DFT results

DFT-r2SCAN gives Eu3(BO3)2F3 (space group C2/c) a total magnetic moment of 18.00 μB per formula unit. DFT-r2SCAN gives ScHf2Ir2PdBiSb2 (space group Imm2) a total spin moment per formula unit of 0.00 μB.